Computed values

Crystal, Space group, Method, Remark, Result
MgZrN2, R-3m, r2SCAN meta-GGA, -, "unit cell volume (hexagonal axes, 12 atoms) 137.6 Å³; volume per atom 11.47 Å³"
D019 WCo3, P63/mmc, r2SCAN meta-GGA, -, unit cell volume 92.00 Å³; number of formula units Z 2
BaCa2Au5, Cmmm, r2SCAN meta-GGA, -, unit cell volume (16 atoms) 403.8 Å³; volume per atom 25.24 Å³
Na2SrSbH, "I4/mcm, tetragonal", r²SCAN+rVV10, -, unit-cell volume (Z = 4) 477.4 Å³
Li2AgBiS4, "I-42m, tetragonal", optB88-vdW, -, cell volume (16 atoms) 372.3 Å³
LaAuS2, "C2/m, monoclinic", r²SCAN+rVV10, -, unit-cell volume 219.6 Å³; number of formula units Z 2; volume per atom 27.45 Å³
Magnéli phase V5O9, "P-1, triclinic", r²SCAN+rVV10, -, unit-cell volume (Z = 2) 276.9 Å³
C8H20Cl5Hg2N, "P-1, triclinic", r²SCAN+rVV10, -, cell volume V 801.4 Å³; number of atoms in the cell 72
MoCo, Pm-3m, DFT (PBEsol), not the ground state, unit cell volume 25.97 Å³; number of formula units Z 1
TaB, Cmcm, DFT (PBEsol), -, volume of the conventional unit cell 88.96 Å³; number of atoms in the cell 8
Cu2ZrS3, "Cm, monoclinic", r2SCAN meta-GGA, -, unit cell volume 212.0 Å³; number of atoms in the cell 12
YTiPt4Al2, "P-6m2, hexagonal", r2SCAN meta-GGA, -, cell volume (Z = 1) 138.4 Å³
TiMoGe2, P-6m2, SevenNet-l3i5 (machine-learned potential), -, unit-cell volume (4 atoms) 65.02 Å³
Ag6In2Al, "C2/c, monoclinic", r2SCAN meta-GGA, -, cell volume V (36 atoms) 663.1 Å³
SrLa2WO7, "P2_1/c, monoclinic", r²SCAN+rVV10, -, volume of the unit cell 617.3 Å³; number of atoms in the cell 44; volume per atom 14.03 Å³
PbMgNiF6, P-31c, r²SCAN+U, -, conventional cell volume (Z = 2) 252.9 Å³; volume per atom 14.05 Å³
BaRuAs, "P4/nmm, tetragonal", HSE06 hybrid DFT, -, unit cell volume (6 atoms) 173.2 Å³
SrRh2Ge2, "I4/mmm, tetragonal", r²SCAN+rVV10, -, conventional cell volume (10 atoms) 189.2 Å³
Al2O3, "Pbca, orthorhombic", r2SCAN meta-GGA, -, unit cell volume 336.4 Å³; number of formula units Z 8
Zr2Cu3In2, "R-3m, rhombohedral", BEEF-vdW, -, cell volume (hexagonal axes) 405.4 Å³; number of formula units Z 3
TeS, "P6_3mc, hexagonal", r2SCAN meta-GGA, -, unit cell volume 159.4 Å³; number of atoms in the cell 4
TaNbO5, Pm, PET-MAD-S 1.6+D3(BJ) (machine-learned potential), -, unit cell volume 96.10 Å³; number of formula units Z 1
Ta3NbC2, Cm, MACE-MPA-0 (machine-learned potential), -, volume of the unit cell 166.4 Å³; number of formula units Z 2
Pd3Cu, "Pm-3m, cubic", r2SCAN meta-GGA, -, unit cell volume 56.48 Å³; number of formula units Z 1
MgMn2HfO6, "R3, rhombohedral", MACE-MPA-0 (machine-learned potential), -, unit cell volume (hexagonal axes) 339.1 Å³; number of atoms in the cell 30; volume per atom 11.30 Å³
MgCu4As2, "P4_2/mnm, tetragonal", r2SCAN meta-GGA, -, unit cell volume (14 atoms) 206.5 Å³
Zr2SOH2Br2, "Pm, monoclinic", DFT-LDA, -, volume of the unit cell (Z = 1) 130.4 Å³
BaMgAsF, "P4/nmm, tetragonal", r²SCAN+rVV10, -, conventional cell volume (Z = 2) 182.8 Å³; volume per atom 22.85 Å³
Ga5PNAs2Sb, "Cm, monoclinic", PET-OMAD-S (machine-learned potential), -, cell volume V 406.2 Å³; number of atoms in the cell 20
SrNi2Ga5, Immm, DFT (PBEsol), -, cell volume V (16 atoms) 269.2 Å³
VCo5Ga6, "Immm, orthorhombic", DFT (PBEsol), -, unit-cell volume (24 atoms) 285.7 Å³; volume per atom 11.91 Å³
Sr2AlO3F, P4/nmm, r2SCAN meta-GGA, -, cell volume (Z = 2) 183.3 Å³; volume per atom 13.09 Å³